DFT results

Crystal & Symmetry & Case & Method & Electronic heat capacity coefficient γ [mJ/(mol K²)] \\
\hline
ruthenium monosilicide (RuSi) & No. 62 & - & PBEsol+DMFT & 3.812 \\
cobalt digermanide (CoGe2) & No. 140 & - & PBEsol+DMFT & 3.975 \\
W6CoPtNi4 & No. 38 & on the lattice of Fe6CoPtNi4 & PBEsol+DMFT & 19.46 \\
VMnGa2 & No. 216 & on the lattice of VMnAl2 & PBEsol+DMFT & 0.900 \\
CuBiTiS4 & No. 74 & - & PBEsol+DMFT & 0.952 \\
Ta8VCr3Fe4 & No. 123 & - & PBEsol+DMFT & 53.02 \\
Ti3In & Fm-3m & - & PBEsol+DMFT & 44.80 \\
Tl2CuCl2Br2 & No. 139 & - & PBEsol+DMFT & 14.462 \\
V2MoSe2Te4 & No. 156 & on the lattice of Nb2MoSe2Te4 & PBEsol+DMFT & 41.688 \\
CoIr2Si2 & No. 164 & - & PBEsol+DMFT & 3.240 \\
Co4HfZrGe4 & No. 65 & - & PBEsol+DMFT & 19.43 \\
Ta3NbIr2Al6 & No. 156 & - & PBEsol+DMFT & 18.10 \\
Ti2Mn2VNiAl2 & P-4m2 & - & PBEsol+DMFT & 74.792 \\
TiZrO & P3m1 & - & PBEsol+DMFT & 2.859 \\
NiSi2 & Fm-3m & +6.75% shear strain between [110] and [001] & PBEsol+DMFT & 2.265 \\
titanium arsenide (TiAs) & No. 194 & +4.5% uniaxial strain along [11-20], other dimensions held & PBEsol+DMFT & 2.824 \\
V3In & No. 223 & on the lattice of Ta3In & PBEsol+DMFT & 73.44 \\
(110) ZrTiAg surface & No. 129 & 9.8 Å film & PBEsol+DMFT & 11.670 \\
TiCo2Al & No. 44 & - & PBEsol+DMFT & 6.928 \\
(11-20) LaFe2Si surface & No. 166 & 8.1 Å film & PBEsol+DMFT & 70.72 \\
CoAgAl2 & No. 67 & - & PBEsol+DMFT & 1.504 \\
Au4TiCu & Amm2 & 1 + 1 superlattice & PBEsol+DMFT & 22.104 \\
(10-10) Ti6CoS2 surface & No. 189 & 5.8 Å film & PBEsol+DMFT & 32.130 \\
Hf2CrZn & No. 123 & on the lattice of Ti2CrZn & PBEsol+DMFT & 10.080 \\